- cubic TiAuIn in F-43m, calculated at 600 K: r²SCAN third-order force as a percentage of the second-order force for classical thermal displacements 24, percentage contribution of four-phonon processes to the scattering of heat-carrying phonons 12, coherences' conductivity κC as a percentage of total lattice thermal conductivity 1
- rock-salt BaTe in Fm-3m: B1WC calculated Eg 2.42 eV
- sulvanite-type Cu3VSe4, electrons: r2SCAN+SOC (remark: The undoped crystal's own electrons and holes change the coefficient by 10 μV/K or more up to 10¹⁹ per cm³ at 900 K, and the second set's often at heavier doping and lower temperature too. Those values, of which some even have their sign reversed, hang on the gap, and on giving electrons and holes the same relaxation time. r2SCAN usually makes a gap too narrow. HSE06 gives these bands a gap of 1.69 eV) peak relaxation-time-normalized power factor at 300 K 15 ×10¹⁰ W/(m K² s), peak relaxation-time-normalized power factor at 600 K 28 ×10¹⁰ W/(m K² s), peak relaxation-time-normalized power factor at 900 K 34 ×10¹⁰ W/(m K² s)
- NaH (100)/BaS3 (001) stack: r2SCAN+rVV10 work per unit area to separate the interface into two free surfaces 0.173 J/m², shortest nearest-neighbour distance across the interface 3.14 angstrom, interface dipole Δ -0.216 eV
- tetragonal YbBi2O4Cl in P4/mmm: r²SCAN ab-plane hole mass 7.9 mₑ, c-axis hole effective mass 3.6 mₑ
- monoclinic CoPtS4 in C2/m: r2SCAN+rVV10 volume-normalised absorption cross-section of a small spherical particle in water over 400–700 nm 11 μm²/μm³, volume-normalised absorption cross-section of a small spherical particle in water over 700–1350 nm 6.4 μm²/μm³
- monoclinic Sm2CoScO6 in P21/c, interstitial H: r2SCAN with HSE06 band edges no. of unpaired electrons for defect charge +1 0.00, no. of unpaired electrons for defect charge 0 1
- LiHgPdF6 in P42nm: r²SCAN number of electrons in occupied 5d states per Hg atom 9.9, centroid of the occupied Hg 5d PDOS (E_VBM = 0) -4.75 eV, number of electrons in occupied 4d states per Pd atom 7.9, centroid of the occupied Pd 4d PDOS (E_VBM = 0) -2.94 eV, number of electrons in occupied 2p states per F atom 5.6, centroid of the occupied F 2p PDOS (E_VBM = 0) -3.80 eV
- orthorhombic Ca2Al3 in Fdd2: r²SCAN elastic constant C44 29.7 GPa, elastic constant C55 31.9 GPa, elastic constant C66 50.7 GPa
- orthorhombic Sc4AsTeSeS in Imma, Imma chemical order, 50% hetero-pairs: DFT-LDA calculated Eg 0.00 eV
- tetragonal Gd4BiSbN4 in P4/mmm, fixed Gd4BiSbO4 cell: HSE density of states within about 0.2 eV of the Fermi energy 0.347 states/eV per atom, spin polarization ratio near the Fermi energy 66.14 %, largest on-site spin moment 6.904 μ_B
- rhombohedral CaRuPb2O6 in R-3, uniaxial strain ε = +4.5% along [1-100]: r²SCAN lattice parameter c 13.46 angstrom, volumetric mass density 7.725 g/cm³, average distance from each atom to its closest neighbor 2.066 angstrom, shortest O–neighbor distance in the first coordination shell 1.912 angstrom, longest center-to-vertex distance in the O coordination polyhedron 1.950 angstrom, average transverse strain -1.362 %
- monoclinic Ba8Rh2Pt in C2/m: r2SCAN+rVV10 elastic constant C46 -0.2 GPa
- rhombohedral SrLaPSe in R3m, (0001) biaxial strain, ε = +0.8%: r²SCAN unit-cell edge length a 4.398 angstrom, lattice parameter c 21.40 angstrom, volumetric mass density 4.676 g/cm³, average distance from each atom to its closest neighbor 3.050 angstrom, shortest Se–neighbor distance in the first coordination shell 3.156 angstrom, longest center-to-vertex distance in the Se coordination polyhedron 3.178 angstrom
- orthorhombic CaCTeO5 in Pbca: r²SCAN energy separation between the two highest valence bands 0.00 eV
- tetragonal SrLaCo2Si2 in P4mm: r²SCAN CIE 1976 lightness 73, redness (a*) 5, CIELAB b* 8, CIELAB chroma C* 9
- rhombohedral MgSeO3·6H2O in R3: r2SCAN+rVV10 shifted to the HSE06 gap no(589 nm) 1.60, refractive index for 589 nm light polarised parallel to the c-axis 1.54
- hexagonal TiBiSe2 in P-6m2: rSCAN total magnetic moment per atom 0.21 μ_B/atom
- trigonal Sr6Pt2Au in P-31m, (0001) biaxial strain, ε = -1.2%: MS-PBEl (remark: doubtful: the k-mesh, or the interpolation on it, may be too coarse) density of states within about 0.2 eV of the Fermi energy 0.524 states/eV per atom
- monoclinic MnC2O4·2H2O, (100) slab, top layer H, then O, from the bulk band edges: r2SCAN+U+rVV10 surface electron affinity (EA) 2.53 eV
- tetragonal MnPt7Si2 in I4/mmm, uniaxial strain ε = -2% along [001]: GGA-PBEsol average transverse strain 0.727 %
- trigonal ordered CdBe2Se1.5Te1.5 in P3m1: PBEsol+D3(BJ) calculated Eg 0.43 eV
- orthorhombic BaIn2ThCl8 in Pmmm: r2SCAN+rVV10 shifted to the HSE06 gap direct optical absorption onset E_onset at 1 μm⁻¹ 3.64 eV, calculated E_onset − Eg 0.07 eV, direct optical absorption onset E_onset at 10 μm⁻¹ 3.85 eV, α at 589 nm (direct transitions only) 0.00 per μm, ideal solar cell efficiency for a 0.5 μm thick absorber with direct absorption only 0.8 %
- tetragonal Ga2MoO6 in P42/mnm: r²SCAN number of electrons in occupied 4s states per Ga atom 0.5, centroid of the occupied Ga 4s PDOS (E_VBM = 0) -6.36 eV, number of electrons in occupied 4p states per Ga atom 0.7, centroid of the occupied Ga 4p PDOS (E_VBM = 0) -4.32 eV, number of electrons in occupied 4d states per Mo atom 3.2, centroid of the occupied Mo 4d PDOS (E_VBM = 0) -4.70 eV